Calculated properties

We ran PBEsol+DMFT on tetragonal Hf1 Pd8 (space group I4/mmm, No. 139) and found that its electronic heat capacity coefficient γ is 14.310 mJ/(mol K²).
We ran PBEsol+DMFT on cubic Cr6 N2 Pd1 Pt1 (space group Fm-3m, No. 225) (applied [001]–[110] shear of +2.25%) and found that its electronic heat capacity coefficient γ is 74.19 mJ/(mol K²).